Computed values

| Crystal | Space group | System | Method | Remark | Surface energy [J/m2] | measured |
|---|---|---|---|---|---|---|
| CuCrHfS4 | Imma | (011) surface, ending in half a plane of Cr over Cu | DFT (r2SCAN) | - | 0.74 | - |
| Ir2 Nb1 | I41/amd | (1 1 8)-oriented surface | DFT (r2SCAN) | - | 2.75 | - |
| N5 Zr8 | R-3m | (01-12)-oriented surface | DFT (r2SCAN) | - | 1.65 | - |
| Ag2InAlTe4 | I-4 | (110) surface | r2SCAN+rVV10 | perhaps lowered by a distortion | 0.59 | - |
| N1 Ta3 Zn2 | P4132 | (1 1 1)-oriented surface | DFT (r2SCAN) | - | 2.64 | - |
| Co1 S2 Zn1 | P-4m2 | (1 0 1)-oriented surface | DFT (r2SCAN) | may be polar | 0.84 | - |
| C10H10Cl4MnN2 | C2/c | (2 2 -1)-oriented surface, top layer H (out of HCl), then a half-occupied layer of H, Cl (out of HCl) and CH | r2SCAN+rVV10 | - | 0.24 | - |
| Ir1 Pt1 Si2 Y1 | P4/nmm | (1 0 0)-oriented surface, 8.2-Å-thick slab | r2SCAN+D3(BJ)-ATM | doubtful: it includes the strain energy of another functional's geometry | 2.07 | - |
| alpha-iron sesquioxide | - | (01-12)-oriented surface, top layer O, then Fe | r2SCAN+U | - | 1.32 | Fe2O3 (R-3c): mean surface energy = 1.35 J/m² (300 K) |
| A15-type V3Ge | - | (1 1 1)-oriented surface | DFT (r2SCAN) | - | 2.36 | - |
| C2H6N4S2 (2,5-dithiobiurea) | C2/c | (1 0 -1)-oriented surface | r2SCAN+rVV10 | - | 0.22 | - |
| La2Ti4O11 | C2/c | (10-1) surface, ending in O over O and La | DFT (r2SCAN) | - | 0.86 | - |
| B2 nickel monosilicide | - | (1 1 0)-oriented surface, top layer NiSi, then NiSi | DFT (r2SCAN) | - | 0.53 | - |
| YAuIn2 | I4/mmm | (100) surface | DFT (r2SCAN) | - | 0.98 | - |
| Cu1 Ga1 Mn1 | P-6m2 | (11-20)-oriented surface, 6.1-Å-thick slab | BEEF-vdW | doubtful: it includes the strain energy of another functional's geometry | 1.30 | - |
| ordered Zr0.8Ti0.2C | I4/mmm | (1 1 0)-oriented surface, 9.2-Å-thick slab | r2SCAN+SOC | - | 1.65 | - |
| Rh2CoSn | I4/mmm | (101) surface, ending in half a plane of Sn over Rh | DFT (r2SCAN) | - | 1.94 | - |
| Nb3B4 | Immm | (112) surface | DFT (r2SCAN) | - | 2.78 | - |
| NbOI2 | C2 | (100) surface, ending in I over I and Nb2O2 | r2SCAN+rVV10 | - | 0.14 | - |
| Ag1 Al2 Cu1 O4 | P-6m2 | (10-10)-oriented surface | DFT (r2SCAN) | - | 1.09 | - |
| Bi1 Mn2 O6 Sr1 | I4mm | (2 1 1)-oriented surface | DFT (r2SCAN) | - | 1.11 | - |
| ZnTe (zinc telluride) | F-43m | (1 0 0)-oriented surface | r2SCAN+rVV10 | - | 0.57 | ZnTe (F-43m): surface energy = 0.56 J/m² ((110) face, fracture energy, fracture experiments) |
| Cu1 Nd1 Si1 | P63/mmc | (10-12)-oriented surface, top layer CuSi, then 2 Nd | DFT (r2SCAN) | - | 1.22 | - |
| Se5 Y6 | C2/m | (1 3 1)-oriented surface, top layer Se5 Y6, then Se5 Y6 | r2SCAN+rVV10 | - | 0.70 | - |